- HgS (C2): DFT (PBEsol) cell volume V (12 atoms) 279.9 Å³
- HgZnSSe (R3m): HSE06 hybrid DFT volume of the unit cell (hexagonal axes) 882.9 Å³, number of formula units Z 9
- FeCl₂F (Pnna): r2SCAN+U unit cell volume 312.3 Å³, number of formula units Z 4
- HfZr2NiPd3As4 (Pm): r2SCAN meta-GGA cell volume V 193.6 Å³, number of atoms in the cell 11
- Rb₂MgCl₄ (Pnma): r2SCAN meta-GGA cell volume V (Z = 4) 1060 Å³
- Zn2GeO4 (R-3): r2SCAN meta-GGA conventional cell volume (hexagonal axes, 126 atoms) 1673 Å³
- ordered CuMg₂.₅Cd₁.₅I₉ (P321): r2SCAN+rVV10 volume of the unit cell (28 atoms) 947.8 Å³
- Co₂RuPtSi₈ (Pmm2): r2SCAN meta-GGA conventional cell volume (Z = 1) 166.4 Å³
- RuVCoGa (F-43m): DFT-LDA unit-cell volume 193.0 Å³, number of atoms in the cell 16
- CsCl-type LuMg: r2SCAN meta-GGA conventional cell volume (Z = 1) 51.38 Å³, volume per atom 25.69 Å³
- CaHf₇S₁₂ (C2/m): r2SCAN meta-GGA unit cell volume (40 atoms) 856.4 Å³, volume per atom 21.41 Å³
- RbKPdCl₄ (Pmmm): DFT (PBEsol) volume of the conventional unit cell (7 atoms) 210.7 Å³
- SrB2PbSe6 (R-3): MACE-MPA-0 (machine-learned potential) cell volume (hexagonal axes) 856.2 Å³, number of formula units Z 3
- MgSc5Ir4 (P4/mmm): DFT (PBEsol) conventional cell volume 179.2 Å³, number of atoms in the cell 10
- LiNbTe₂ (P6₃/mmc): r2SCAN meta-GGA cell volume V (8 atoms) 183.8 Å³
- NiAl (R-3m): PET-OMat-S (machine-learned potential) cell volume V (hexagonal axes) 72.10 Å³, number of atoms in the cell 6, volume per atom 12.02 Å³